Simulation summary

formula & space group & system & theory & distance from selenium to the furthest atom in its first coordination sphere [Å] & strain perpendicular to the (010) plane [%] \\
\hline
CdSnMg₂Se₄ & C2/m, monoclinic & -1.5% isotropic strain within the (010) plane & HSE06 & 2.953 & 1.236 \\